crystal & symmetry & theory & remark & formation energy [eV atom⁻¹] & experiment \\
\hline
tetragonal Ti3Co2GeC3 & P4/mmm & DFT (r2SCAN) & - & -0.62 & - \\
BiCl2F & Immm & r2SCAN+rVV10 & - & -1.64 & - \\
orthorhombic Y3WO7 & Cmcm & r2SCAN+U & - & -3.46 & - \\
monoclinic CrICl2 & C2/m & r2SCAN+U+rVV10 & - & -1.13 & CrICl2 (phase not stated): formation enthalpy = -100 kcal/mol (298 K) \\
Fe2Co4CGe2 & I4/mmm & DFT-PBEsol & - & -0.16 & - \\
monoclinic VSiF7 & P2_1/m & r2SCAN+U+rVV10 & - & -3.24 & - \\
rhombohedral Nb2CuAl3 & R-3m & DFT (r2SCAN) & - & -0.49 & - \\
orthorhombic PtCu3Al & Imm2 & hybrid DFT (HSE06) & - & -0.41 & - \\
monoclinic Pt3Se4 & P2/m & DFT (r2SCAN) & - & -0.24 & - \\
rhombohedral Zr2Co3Zn & R-3m & DFT (r2SCAN) & - & -0.22 & - \\
CsScMnI6 & P312 & MS1 & doubtful: it includes the strain energy of another functional's geometry & -1.29 & - \\
In2SSe2 & Cm & DFT-PBEsol & - & -0.50 & - \\
monoclinic ordered Cd0.4Hg0.4Zn0.2Se0.6S0.4 & Cm & PBEsol+D3 & doubtful: it includes the strain energy of another functional's geometry & -0.46 & - \\
tetragonal Ca4PdPt & P4/mmm & DFT (r2SCAN) & - & -0.65 & - \\
orthorhombic ordered MoTa0.5Nb0.5C2 & Pmmm & DFT (r2SCAN) & - & -0.31 & - \\
tetragonal ordered Mg0.2Cd0.8Te & I-4m2 & BEEF-vdW & - & -0.54 & - \\